DFT results

compound & space group & system & theory & remark & result \\
\hline
GaSbTe2 & R-3m & - & r²SCAN+rVV10 & - & interband imaginary permittivity ε″ at 0.5 eV 99; interband imaginary permittivity ε″ at 0.75 eV 105; interband imaginary permittivity ε″ at 1 eV 95; interband imaginary permittivity ε″ at 1.25 eV 122; interband imaginary permittivity ε″ at 1.5 eV 71; interband imaginary permittivity ε″ at 2 eV 23 \\
Mg3AuZn2 & P4/mmm & - & DFT (PBEsol) & - & compression modulus 64 GPa \\
ZnLa$_{2}$S$_{4}$ & Pnma, No. 62 & - & r²SCAN+rVV10 & - & elastic stiffness C44 21.1 GPa; elastic stiffness C55 20.5 GPa; elastic stiffness C66 21.1 GPa \\
AlLaTe$_{3}$ & Pnma, No. 62 & - & r²SCAN+rVV10 & - & per-atom electron population of the occupied La(5d) states 1.9; per-atom electron population of the occupied La(4f) states 0.2; occupied La 4f band centre relative to the VBM -1.49 eV; per-atom electron population of the occupied Al(3p) states 1.9; per-atom electron population of the occupied Te(5s) states 1.7; occupied Te 5s band centre relative to the VBM -10.88 eV \\
copper selenophosphate & I$\bar{4}$2m, No. 121 & - & r²SCAN shifted to the HSE06 gap & - & refractive index n (λ → ∞) 3.44; ε$_{∞}$ 11.8; index of refraction at 589 nm 3.20; static electronic birefringence 0.078; optical anisotropy Δn (589 nm) 0.403; photon energy hν at the 1 per micron onset of direct absorption 1.03 eV \\
P2$_{1}$3 CoSi (110) on top of Ia$\bar{3}$ Gd$_{2}$O$_{3}$ (110) & - & - & r²SCAN+rVV10 & this method failed a lab check: work of separation & ideal work of separation (W$_{sep}$) 1.45 J m-2 \\
1L-HfS$_{2}$ contacted by Nb (110) & - & - & r²SCAN+rVV10 & the sheet didn't stay whole & work of separation without relaxation 2.54 J m-2; monolayer–substrate separation 1.98 Å; work function Φ of the contact 4.70 eV; shift of the vacuum level caused by the 2D overlayer 0.334 eV \\
C$_{4}$H$_{5}$F$_{2}$NO$_{2}$ & P2$_{1}$/c, No. 14 & - & r²SCAN+rVV10 shifted to the HSE06 gap & - & n (λ = 589 nm, E at 11° to a) 1.54; n (λ = 589 nm, E at 16° to c) 1.58; index of refraction for b-polarized light (589 nm) 1.62 \\
RuNb$_{2}$ & P$\bar{3}$m1, No. 164 & at 4 GPa & DFT (r2SCAN) & without LO-TO splitting & highest phonon wavenumber at q = 0 (without LO–TO splitting) 254 1/cm \\
FePd2Al3 & P-3m1 & double counting: fixed, bands: r2scan, kelvin: 600 & r²SCAN+DMFT at 600 K with a fixed double counting, paramagnetic & - & band gap of the paramagnetic state from DMFT 0.0 eV; max. long-lived local moment m$_{z}$ (DMFT, PM phase) 0.74 μB; largest equal-time local moment ⟨m_z²⟩^(1/2) from dynamical mean-field theory (DMFT) 1.69 μB \\
Li$_{3}$IBr$_{2}$ & Imm2, No. 44 & - & r²SCAN+rVV10 & - & ΔE(VB1–VB2) 0.36 eV \\
Cs3TaTe2Po2 & Fmm2, orthorhombic & - & optB88-vdW & - & lowest optical-branch frequency at the BZ center (negative for an imaginary mode) 22.18 1/cm \\
FeInCu$_{2}$Se$_{4}$ & I$\bar{4}$2m, No. 121 & - & DFT (LDA) & - & magnetic moment 0.5 μB per atom \\
WTaS$_{4}$ & P$\bar{6}$m2, No. 187 & - & vdW-DF-cx & - & electronic density of states near the Fermi level (within about 0.2 eV) 0.393 states/eV per atom \\
Ba3Co(CN)3 & P63/m & (10-10) surface, no spin & DFT (r2SCAN) & - & E$_{surf}$ 0.5 J m-2 \\
C5H5AgN2O2 & P21/c, no. 14 & - & r²SCAN+rVV10 & - & calculated band gap 3.8 eV \\